{"formula": "orthorhombic Pd4Ba3Sb4", "sg": "Pmmm, no. 47", "xc": "r2SCAN+rVV10", "E_hull [meV per atom]": 17, "cohesive energy Ec [eV atom⁻¹]": 4.18, "total density of states (TDOS) at EF [per eV per atom]": 0.30, "γ_band [mJ/(mol K²)]": 7.8, "density [g/cc]": 7.40, "ΔEf with SOC [eV atom⁻¹]": -0.937}
{"formula": "trigonal Sn2SrGe2", "sg": "P-3m1, no. 164", "xc": "r2SCAN", "E_hull [meV per atom]": 105, "cohesive energy Ec [eV atom⁻¹]": 3.47, "total density of states (TDOS) at EF [per eV per atom]": 0.22, "γ_band [mJ/(mol K²)]": 2.65, "density [g/cc]": 5.56, "ΔEf with SOC [eV atom⁻¹]": -0.256}
{"formula": "monoclinic Mo3Zr2Si4", "sg": "P2_1/c, no. 14", "xc": "r2SCAN", "E_hull [meV per atom]": 9, "cohesive energy Ec [eV atom⁻¹]": 5.94, "total density of states (TDOS) at EF [per eV per atom]": 0.60, "γ_band [mJ/(mol K²)]": 12.78, "density [g/cc]": 6.88}
{"formula": "trigonal RuScLaO6", "sg": "P312, no. 149", "xc": "r2SCAN", "E_hull [meV per atom]": 78, "cohesive energy Ec [eV atom⁻¹]": 5.99, "total density of states (TDOS) at EF [per eV per atom]": 0.42, "γ_band [mJ/(mol K²)]": 9.00, "density [g/cc]": 5.12}
{"formula": "tetragonal Zn3Ir4Si", "sg": "I4/mmm, no. 139", "xc": "r2SCAN", "E_hull [meV per atom]": 4, "cohesive energy Ec [eV atom⁻¹]": 5.10, "total density of states (TDOS) at EF [per eV per atom]": 0.23, "γ_band [mJ/(mol K²)]": 4.32, "density [g/cc]": 15.53, "ΔEf with SOC [eV atom⁻¹]": -0.375}
{"formula": "cubic TiMn2Ge", "sg": "Fm-3m, no. 225", "xc": "r2SCAN", "E_hull [meV per atom]": 160, "cohesive energy Ec [eV atom⁻¹]": 4.03, "total density of states (TDOS) at EF [per eV per atom]": 0.56, "γ_band [mJ/(mol K²)]": 5.28, "density [g/cc]": 6.83}
{"formula": "monoclinic ZnHg2Se3", "sg": "Cc, no. 9", "xc": "r2SCAN+rVV10", "E_hull [meV per atom]": 23, "cohesive energy Ec [eV atom⁻¹]": 2.30, "total density of states (TDOS) at EF [per eV per atom]": 0.002, "γ_band [mJ/(mol K²)]": 0.030, "density [g/cc]": 7.33, "ΔEf with SOC [eV atom⁻¹]": -0.431}
{"formula": "monoclinic Pt3RhGe4", "sg": "Pm, no. 6", "xc": "r2SCAN", "E_hull [meV per atom]": 0.0, "cohesive energy Ec [eV atom⁻¹]": 5.28, "total density of states (TDOS) at EF [per eV per atom]": 0.27, "γ_band [mJ/(mol K²)]": 5.12, "density [g/cc]": 12.69, "ΔEf with SOC [eV atom⁻¹]": -0.502}
{"formula": "orthorhombic NiY7S5", "sg": "Cmcm, no. 63", "xc": "r2SCAN", "E_hull [meV per atom]": 11, "cohesive energy Ec [eV atom⁻¹]": 5.52, "total density of states (TDOS) at EF [per eV per atom]": 0.47, "γ_band [mJ/(mol K²)]": 14.3, "density [g/cc]": 4.82}
{"formula": "orthorhombic Pt3Ni7", "sg": "Pmm2, no. 25", "experiment": "Pt0.3Ni0.7 (alloy, Fm-3m): formation enthalpy = -7.811 kJ/mol, or -0.08096 eV/atom (298 K, solid solution, from solid Pt and Ni)", "xc": "r2SCAN", "E_hull [meV per atom]": 70, "cohesive energy Ec [eV atom⁻¹]": 4.99, "total density of states (TDOS) at EF [per eV per atom]": 1.07, "γ_band [mJ/(mol K²)]": 25.2, "density [g/cc]": 13.58, "ΔEf with SOC [eV atom⁻¹]": -0.024}
{"formula": "tetragonal Ag6SiO8Se", "sg": "I4_1/amd, no. 141", "xc": "r2SCAN", "E_hull [meV per atom]": 0.0, "cohesive energy Ec [eV atom⁻¹]": 3.82, "total density of states (TDOS) at EF [per eV per atom]": 0.018, "γ_band [mJ/(mol K²)]": 0.6, "density [g/cc]": 6.55}
{"formula": "tetragonal Sn2La2Sr", "sg": "P4/mbm, no. 127", "xc": "r2SCAN", "E_hull [meV per atom]": 64, "cohesive energy Ec [eV atom⁻¹]": 4.05, "total density of states (TDOS) at EF [per eV per atom]": 0.44, "γ_band [mJ/(mol K²)]": 5.25, "density [g/cc]": 5.82, "ΔEf with SOC [eV atom⁻¹]": -0.817}
{"formula": "orthorhombic Ir2Rh", "sg": "Immm, no. 71", "xc": "r2SCAN", "E_hull [meV per atom]": 0.0, "cohesive energy Ec [eV atom⁻¹]": 6.59, "total density of states (TDOS) at EF [per eV per atom]": 0.92, "γ_band [mJ/(mol K²)]": 6.48, "density [g/cc]": 19.24, "ΔEf with SOC [eV atom⁻¹]": -0.040}
{"formula": "tetragonal SnAg9Mg2", "sg": "P4/mmm, no. 123", "xc": "r2SCAN", "E_hull [meV per atom]": 18, "cohesive energy Ec [eV atom⁻¹]": 2.78, "total density of states (TDOS) at EF [per eV per atom]": 0.24, "γ_band [mJ/(mol K²)]": 6.8, "density [g/cc]": 8.80, "ΔEf with SOC [eV atom⁻¹]": -0.069}
{"formula": "tetragonal Pd12FeTi3", "sg": "P4/mmm, no. 123", "xc": "r2SCAN", "E_hull [meV per atom]": 0.0, "cohesive energy Ec [eV atom⁻¹]": 4.79, "total density of states (TDOS) at EF [per eV per atom]": 0.13, "γ_band [mJ/(mol K²)]": 4.8, "density [g/cc]": 10.44}
{"formula": "hexagonal RuHf6As2", "sg": "P-62m, no. 189", "xc": "r2SCAN", "E_hull [meV per atom]": 86, "cohesive energy Ec [eV atom⁻¹]": 6.31, "total density of states (TDOS) at EF [per eV per atom]": 0.73, "γ_band [mJ/(mol K²)]": 15.57, "density [g/cc]": 12.69, "ΔEf with SOC [eV atom⁻¹]": -0.730}